TlLiCl2 (space group Cmcm, no. 63) / SevenNet-l3i5 (machine-learned potential) / ΔH_f: -1.44 eV atom⁻¹
HfTe4 (space group P4/mcc, no. 124), (101)-oriented surface, Te-terminated, with Te and Hf beneath / r2SCAN+rVV10 / E_vac − E_F: 4.90 eV